Calculated properties

Formula	Space group	System	Theory	Result
W3Si4	I4/mmm	-	DFT (PBEsol)	near-Fermi-level density of states (DOS, window half-width ≈ 0.2 eV) 0.168 states/eV per atom; modulus of rigidity (Hill average) 189.2 GPa; Hill-averaged Young's modulus 451.5 GPa; elastic tensor component C11 411.2 GPa; elastic tensor component C12 163.8 GPa; elastic tensor component C13 140.7 GPa
Ta2Se3	P21/m	+1.5% uniaxial strain along [100], other dimensions held	HSE06 hybrid DFT	near-Fermi-level density of states (DOS, window half-width ≈ 0.2 eV) 0.293 states/eV per atom